Simulation summary

- Ba3Au2In9 [Immm]: r2SCAN calculated band gap with spin-orbit coupling 0.00 eV
- UPuRuPd [F-43m]: r2SCAN calculated band gap with spin-orbit coupling 0.00 eV
- Au₃IrNb₁₂ [Pmmm, #47]: r2SCAN calculated band gap with spin-orbit coupling 0.00 eV
- O₃₅STa₁₂Y₄ [Pm, #6]: r2SCANh calculated band gap with spin-orbit coupling 3.03 eV, density 8.00 g/cm³, energy above competing phases 30 meV/atom
- CaYPt4 [F-43m]: r2SCAN calculated band gap with spin-orbit coupling 0.00 eV
- Te₆Ti₂Zr [P3̄1m, #162]: HSE06 calculated band gap with spin-orbit coupling 0.00 eV
- CoHfRhZr [F4̄3m, #216]: r2SCAN calculated band gap with spin-orbit coupling 0.00 eV
- FeIr₂Ru [I4/mmm, #139]: r2SCAN calculated band gap with spin-orbit coupling 0.00 eV